Mn3Si3O10 (C2/c, #15) by r²SCAN+U -> E(VB) − E(VB−1) in the spin channel of the valence-band maximum 0.31 eV